HSEsol run on tetragonal CaHg15Be16Te32 (#82) finished: magnetic moment per formula unit = 0.00 μB
r2SCAN meta-GGA run on monoclinic Dy2MoO5 (#10) (remark: 4f moments left out) finished: net moment = 0.00 μB per formula unit
r2SCANh run on ZnAlAsS (Pmn21) finished: net magnetic moment = 0.00 μB per formula unit
DFT (PBEsol) run on trigonal PtNi2 (#164) (remark: another spin order may be lower) finished: net moment per formula unit = 1.67 μB
r2SCAN meta-GGA run on tetragonal FeRh4ZnAl2 (#123) finished: total magnetic moment per formula unit = 4.54 μB
r2SCAN meta-GGA run on TbN (Fm-3m) (remark: other calculations of this phase find no net moment) finished: total spin moment per formula unit = 6.05 μB
r2SCAN meta-GGA run on Ti2VAl (P4/mmm) finished: total spin moment per formula unit = 0.00 μB
r2SCAN+rVV10 run on Na2PbF6 (Immm) finished: net moment per formula unit = 0.00 μB
DFT (PBE) run on orthorhombic Fe2PtBC (#63) (remark: another spin order may be lower) finished: total magnetic moment = 2.46 μB/formula unit
r2SCAN+U run on monoclinic AgMn2SnCl8 (#10) finished: magnetic moment = 9.01 μB/formula unit
rev-vdW-DF2 run on monoclinic Cu2SnTe3 (#6) finished: magnetic moment = 0.00 μB/formula unit
r2SCAN+rVV10 run on Cs2Be2O3 (Fmm2) finished: net magnetic moment = 0.00 μB/formula unit
DFT (PBEsol) run on tetragonal Tc3Si (#86) finished: total magnetic moment = 0.00 μB/formula unit
r2SCAN meta-GGA run on triclinic PbHfF7 (#1) finished: magnetic moment = 0.00 μB per formula unit
r2SCAN meta-GGA run on monoclinic LaScGe2O7 (#14) finished: total magnetic moment per formula unit = 0.00 μB
DFT (PBE) run on orthorhombic TaNiSi (#62) finished: magnetic moment = 0.00 μB/formula unit